We ran DFT-r2SCAN on HLaLiP (P4/nmm, tetragonal) and found that its hole mass (in the ab plane) is 2.7 m_e and its hole mass (along c) is 0.31 m_e.

We ran DFT-r2SCAN on CdRu2Y3 (P4/mmm, tetragonal) and found that its density is 7.38 g/cm³, its energy above competing phases is -6 meV/atom and its states at Fermi level is 0.61 per eV per atom.

When C14H28Eu2N4O24 (P-1) is calculated with r²SCAN+rVV10, the theoretical band gap is 0.68 eV.

We ran DFT-r2SCAN on Ag2CdS2Se2Si (C2, monoclinic) and found that its density is 5.03 g/cm³, its energy above competing phases is 33 meV/atom and its cohesive energy is 3.30 eV/atom.